{"formula": "Ag6Re2O8TeSe", "sg": "P21", "xc": "HSEsol", "total magnetic moment per formula unit [μB]": 0.00}
{"formula": "trigonal Rb₂GeF₆", "sg": "P-3m1", "xc": "PBE0", "net magnetic moment [μB/formula unit]": 0.00}
{"formula": "MnFe", "sg": "Pm-3m", "xc": "r2SCAN meta-GGA", "remark": "other calculations of this phase find no net moment", "magnetic moment per formula unit [μB]": 3.02}
{"formula": "rhombohedral CsWIF₆", "sg": "R3m", "xc": "r2SCAN meta-GGA", "total magnetic moment per formula unit [μB]": 0.00}
{"formula": "CrCoAl5", "sg": "P4/mmm", "xc": "r2SCAN meta-GGA", "total magnetic moment per formula unit [μB]": 3.39}
{"formula": "tetragonal VCrFe", "sg": "P4/nmm", "xc": "r2SCAN meta-GGA", "net magnetic moment [μB/formula unit]": 0.00}
{"formula": "tetragonal GaVO₄", "sg": "I-4", "xc": "r²SCAN+U", "net moment per formula unit [μB]": 0.00}
{"formula": "rhombohedral V₂Fe₄GeSi", "sg": "R-3m", "xc": "r2SCAN meta-GGA", "magnetic moment [μB per formula unit]": 0.00}
{"formula": "rhombohedral LiSc₂NbO₆", "sg": "R3", "xc": "r²SCANh", "total spin moment [μB/formula unit]": 0.00}
{"formula": "monoclinic La₂CoSi₂", "sg": "C2/m", "xc": "r2SCAN meta-GGA", "net moment [μB/formula unit]": 0.00}
{"formula": "tetragonal Co₃P", "sg": "P4/nmm", "xc": "r2SCAN meta-GGA", "remark": "the magnetic order is undecided", "magnetic moment [μB/formula unit]": 2.0}
{"formula": "monoclinic Cd₃TeO₆", "xc": "r2SCAN meta-GGA", "magnetic moment per formula unit [μB]": 0.00}